First-principles data

DFT-r2SCAN predicts that Rh₅CoZr₆ (Immm) has an energy above the ground-state hull of 63 meV per atom, a cohesive energy per atom of 6.22 eV per atom, a total density of states (TDOS) at EF of 0.80 per eV per atom, an unenhanced Sommerfeld coefficient γ of 22.7 mJ/(mol K²) and a ρ of 8.84 g/cm³.

PBEsol+DMFT predicts that V₂S (P4/nmm) has an electronic specific-heat coefficient γ of 6.552 mJ/(mol K²).

PBEsol+DMFT predicts that TaMoW2 (Fm-3m) (on the lattice of TaNbW2) has an electronic specific-heat coefficient γ of 4.568 mJ/(mol K²).

DFT-r2SCAN gives CaY6S8 (Fm-3m) an energy above the ground-state hull of 11 meV per atom, a cohesive energy per atom of 5.72 eV per atom, a total density of states (TDOS) at EF of 0.27 per eV per atom, an unenhanced Sommerfeld coefficient γ of 9.4 mJ/(mol K²) and a ρ of 4.09 g/cm³.